Simulation summary

| Compound | Symmetry | Functional | Result |
|---|---|---|---|
| hexagonal InGaS3 | P61 | r²SCAN | maximum Pockels coefficient r_max 1.36 pm/V; largest EO figure of merit n³r 17.7 pm/V; highest n³r normalized by the relative permittivity in the field direction 1.40 pm/V |
| triclinic MgGaAlTe3Se | P1 | r²SCAN and r²SCAN+rVV10 | maximum Pockels coefficient r_max 5.97 pm/V; largest EO figure of merit n³r 108 pm/V; highest n³r normalized by the relative permittivity in the field direction 11.5 pm/V |
| TaIrGe | F-43m | r²SCAN | maximum Pockels coefficient r_max 1.29 pm/V; largest EO figure of merit n³r 86.0 pm/V; highest n³r normalized by the relative permittivity in the field direction 3.58 pm/V; optical refractive index 4.056 |
| orthorhombic CA2 | Pmn21 | r²SCAN | maximum Pockels coefficient r_max 4.51 pm/V; largest EO figure of merit n³r 18.8 pm/V; highest n³r normalized by the relative permittivity in the field direction 2.95 pm/V |